Computed values

CdZnS2 (R3m); LDA; calculated band gap: 1.25 eV